AM05 run on Cr2FeO6Sn (space group R3) (remark: another spin order may be lower) finished: magnetic moment = 2.0 μB per formula unit
r2SCAN+rVV10 run on LaHCl (space group R-3m) finished: magnetic moment = 0.00 μB per formula unit
r2SCAN run on cinnabar-type mercury selenide finished: magnetic moment = 0.00 μB per formula unit
r2SCAN run on LiMnTe2 (space group P-3m1) finished: magnetic moment = 4.0 μB per formula unit
r2SCAN run on K6Mn2O5 (space group P42/mnm) finished: magnetic moment = 0.00 μB per formula unit
SCAN run on CsLuMn2O6 (space group P-6m2) (remark: another spin order may be lower) finished: magnetic moment = 6.0 μB per formula unit
r2SCAN run on beta-RuTa finished: magnetic moment = 0.5 μB per formula unit
BEEF-vdW run on Co2Cu3Ni2 (space group C2/m) (remark: another spin order may be lower) finished: magnetic moment = 4.42 μB per formula unit
r2SCAN run on FeH2Ti2 (space group I4/mmm) finished: magnetic moment = 0.00 μB per formula unit
r2SCAN run on BaNaP (space group P4/nmm) finished: magnetic moment = 0.00 μB per formula unit
r2SCAN run on LaCoAl (space group Pnma) finished: magnetic moment = 0.00 μB per formula unit
r2SCAN run on Nb3V4W2 (space group P-3m1) finished: magnetic moment = 0.00 μB per formula unit